Simulation summary

HfZr3O8 (space group I-42m) by DFT-PBEsol → unit cell volume (24 atoms) 264.5 Å³, volume per atom 11.02 Å³
strontium lanthanum scandium arsenide Sr3LaScAs4 (space group Pnma) by DFT-r2SCAN → unit-cell volume (Z = 4) 1113 Å³, volume per atom 30.92 Å³
chromium boride CrB (space group Cmcm) by PET-OMat-S (machine-learned potential) → unit cell volume 66.65 Å³, number of formula units Z 4
intermetallic Nb7Ir (space group I4/mmm) by PET-OMat-S (machine-learned potential) → unit cell volume (Z = 2) 283.3 Å³, volume per atom 17.71 Å³
Sr3AsClBr2 (space group P4/mmm) by MACE-MPA-0 (machine-learned potential) → cell volume 243.7 Å³, number of formula units Z 1
intermetallic Fe7Ga (space group Im-3m) by DFT-r2SCAN → unit-cell volume (16 atoms) 190.2 Å³
intermetallic NiCu2Zn (space group P4/mmm) by optB86b-vdW → volume of the unit cell 46.96 Å³, number of atoms in the cell 4
K2PbF6 (space group P-3m1) by r2SCAN0 → conventional cell volume 141.5 Å³, number of atoms in the cell 9
intermetallic Fe2IrGa (space group Fm-3m) by SevenNet-l3i5 (machine-learned potential) → volume of the conventional unit cell (Z = 4) 218.3 Å³, volume per atom 13.64 Å³
silver iodide AgI (space group Fm-3m) by r2SCAN+rVV10 → volume of the unit cell 223.7 Å³, number of formula units Z 4
TiTa2CN2 (space group P-3m1) by DFT-PBEsol → unit cell volume 61.68 Å³, number of formula units Z 1
NaZnHCl2 (space group Pmmm) by SevenNet-0 (machine-learned potential) → conventional cell volume 88.76 Å³, number of formula units Z 1
Cd7Te6Br2 (space group P-4m2) by r2SCAN+rVV10 → unit cell volume (Z = 1) 509.1 Å³, volume per atom 33.94 Å³
GeB5O7F3 (space group Cmc21) by DFT-r2SCAN → cell volume V 660.5 Å³, number of formula units Z 4
NaAcPo2 (space group I41/amd) by DFT-HSE06 → volume of the conventional unit cell 634.2 Å³, number of atoms in the cell 16
scandium indium nitride Sc2InN3 (space group P-3m1) by DFT-PBE → conventional cell volume 72.20 Å³, number of atoms in the cell 6